When trigonal Br2 Ca1 Eu1 H2 O2 [P3m1, No. 156] is calculated with HSE06 hybrid DFT, the theoretical VBM–CBM gap is 2.64 eV.